compound, symmetry, functional, "cell volume V (hexagonal axes, Z = 3) [Å³]"
Cu5Zn2Al5, R-3m, DFT-r2SCAN, 507.6